DFT results

r²SCAN gives Mg3Cr2Al18 [Fd-3m] (remark: metallic, and in good metals electrons carry most of the heat) a B/G ratio of 1.49, a longitudinal elastic wave velocity (vl) of 7.53 km s⁻¹, a S-wave velocity VS of 4.48 km s⁻¹, a Debye-averaged speed of sound of 4.96 km s⁻¹, a θD of 583 K and a glass limit of κ_lat of 1.4 W/m-K.
r2SCAN+U gives BaMo2(PO4)3 [#167] an abs. cross section per particle volume (small sphere in water, 400–700 nm) of 2.4 μm²/μm³ and an abs. cross section per particle volume (small sphere in water, 700–1350 nm) of 1.5 μm²/μm³.